formula; space group; theory; remark; result
PtCo2CuRuAl5; Cm; BEEF-vdW; -; unit-cell volume (20 atoms) 286.2 Å³
KSrSb; P6_3/mmc; DFT-r2SCAN; -; "unit-cell volume 211.8 Å³; number of atoms in the cell 6"
La2Cu3AlSn4; P-4m2; DFT-PBEsol; -; "unit-cell volume 214.9 Å³; number of atoms in the cell 10; volume per atom 21.49 Å³"
Sc2FeVO6; R3; DFT-PBEsol; doubtful; "unit-cell volume (hexagonal axes) 316.5 Å³; number of atoms in the cell 30; volume per atom 10.55 Å³"
Sc3Ru3GeAs2; P-62m; DFT-r2SCAN; -; unit-cell volume (9 atoms) 145.3 Å³
Heusler Ni2HfAl; Fm-3m; DFT-r2SCAN; -; "unit-cell volume 220.6 Å³; number of atoms in the cell 16"
Tb4SnSe3; I4/mmm; r²SCAN+rVV10; -; unit-cell volume (Z = 2) 407.2 Å³
scheelite-type lead tungstate; I4_1/a; PET-OMat-S (machine-learned potential); -; "unit-cell volume 378.2 Å³; number of formula units Z 4"
InSb2S4Cl; C2/m; r²SCAN+D3(BJ); -; "unit-cell volume 775.0 Å³; number of formula units Z 4"
Ga4NPAs2; Pm; DFT-r2SCAN; -; "unit-cell volume 151.0 Å³; number of formula units Z 1; volume per atom 18.87 Å³"
ZrNbTa2Ge2; P4mm; DFT-PBEsol; -; unit-cell volume (Z = 1) 105.2 Å³
PdNi3GeSi3; R3; DFT-r2SCAN; -; unit-cell volume (hexagonal axes, 24 atoms) 296.4 Å³
Rh2CoAl; Fm-3m; DFT-r2SCAN; -; unit-cell volume (Z = 4) 207.8 Å³
YAgTa2Te6; P-1; r²SCAN+rVV10; -; "unit-cell volume 1706 Å³; number of formula units Z 6"
Si4Ge2CSn; Cm; DFT-PBE; -; unit-cell volume (32 atoms) 638.6 Å³
Rb2KNF6; Fm-3m; SCAN+rVV10; -; unit-cell volume (40 atoms) 616.9 Å³
KCoI3; P63/mmc; r²SCAN+U+rVV10; -; "unit-cell volume 359.7 Å³; number of atoms in the cell 10"
LiAuS; P6_3/mmc; PBE+D3(BJ); doubtful: it relaxed to a cell whose proportions differ from the given one's by over 8%; "unit-cell volume 102.2 Å³; number of atoms in the cell 6; volume per atom 17.03 Å³"
TaCo2Al; Fm-3m; BLYP; -; unit-cell volume (16 atoms) 218.6 Å³
Sn2SiGe3N8; Pm; PET-OMAD-S (machine-learned potential); -; unit-cell volume (14 atoms) 187.0 Å³
BeZn3Te4; Pm; MACE-MPA-0 (machine-learned potential); -; "unit-cell volume (8 atoms) 224.0 Å³; volume per atom 28.00 Å³"
monoclinic lanthanum dititanate; -; r²SCAN+rVV10; -; unit-cell volume (44 atoms) 554.0 Å³
LuScGe2O7; C2; SevenNet-l3i5 (machine-learned potential); -; unit-cell volume (Z = 2) 291.0 Å³
LiTiPd; P4/nmm; BEEF-vdW; -; "unit-cell volume 93.18 Å³; number of atoms in the cell 6"